Task: estimate the r2SCAN+rVV10 result for AgBi5S8 (F-43m) (remark: without LO-TO splitting).
Answer: highest zone-center phonon frequency 314 cm⁻¹

Task: estimate the r2SCAN meta-GGA result for CoErSi2 (Cmcm, #63) (remark: 4f levels left out).
Answer: calculated band gap 0.00 eV